Compound  Symmetry  System  Theory  Remark  Result
NiVO3  P-1  at 300 K  r2SCAN+U  -  lattice thermal conductivity within one 100 nm grain (a) 7.9 W/(m K); lattice thermal conductivity within one 100 nm grain (b) 7.3 W/(m K); lattice thermal conductivity within one 100 nm grain (c) 7.3 W/(m K)
Ca2Co  I4/mmm  -  r2SCAN meta-GGA  -  quadrupole coupling size (Co) 53.0 MHz; highest NQR line (Co) 11.4 MHz
Sr2NiAs2  C2/m, no. 12  -  r2SCAN meta-GGA  -  mean Bader basin volume (Sr) 19.8 Å³; mean Bader basin volume (Ni) 18.6 Å³; mean Bader basin volume (As) 32.0 Å³
NaZn2Ta2F15  R-3c  -  HSE06 hybrid DFT  -  computed least direct gap 7.27 eV; computed band gap with spin-orbit coupling 7.17 eV
Ru2CuAl3  P4/mmm, no. 123  -  HSE06 hybrid DFT  doubtful: it includes the strain energy of another functional's geometry  energy of formation -0.75 eV per atom
Ag6CrSiO8  I4_1/amd, no. 141  -  r2SCAN+SOC  The undoped crystal's own electrons and holes change the coefficient by 10 μV/K or more up to 10²⁰ per cm³ at 300 K, up to 10²⁰ at 600 K and up to 10²¹ at 900 K, and the second set's often at heavier doping and lower temperature too. Those values, of which some even have their sign reversed, hang on the gap, and on giving electrons and holes the same relaxation time. r2SCAN can close a real gap. HSE06 gives these bands a gap of 0.68 eV  undoped Seebeck coefficient (300 K) -28 μV/K; undoped Seebeck coefficient (600 K) -44 μV/K; undoped Seebeck coefficient (900 K) -65 μV/K
Cs2HgSn3S8  P2_12_12_1, no. 19  -  DFT-LDA  -  energy of formation -0.63 eV per atom
cubic NaBr(100)/tetragonal KN3(001) interface  -  -  r2SCAN+rVV10  -  work of separation 0.383 J/m²; shortest distance across 2.49 Å; interface dipole -0.0848 eV